First-principles data

Within r2SCAN+rVV10, Cs3RbO2 (P-3m1) is found to have a cell volume V of 380.6 Å³, a number of formula units Z of 2 and a volume per atom of 31.72 Å³.
AlNi2Y (P63/mmc, No. 194) was studied in LAK, where its cell volume V equals 137.3 Å³ and its number of atoms in the cell equals 8.